According to HSE, SrMgCu [P4/nmm] has a unit-cell volume (Z = 2) of 164.2 Å³.

At the r2SCAN+rVV10 level, LiAgBr2 [I-42d] shows a conventional cell volume (16 atoms) of 427.8 Å³.

At the SOGGA level, ordered Ta0.5Nb0.5Mo [Pmmm] shows a cell volume V (4 atoms) of 64.85 Å³.

At the r²SCAN level, YNiGa2 [Cmcm] shows a unit-cell volume (Z = 4) of 274.4 Å³.

According to N12, CdFeRh4Al2 [P4/mmm] has a conventional cell volume of 111.7 Å³ and a number of atoms in the cell of 8.

At the r²SCAN level, Nb3AgHg [Fmm2] shows a unit cell volume (Z = 4) of 366.4 Å³.

At the optB88-vdW level, ilmenite FeTiO3 shows a unit cell volume (hexagonal axes, Z = 6) of 311.7 Å³.

According to GGA-PBE, TaP [P-6m2] has a unit cell volume (2 atoms) of 31.77 Å³.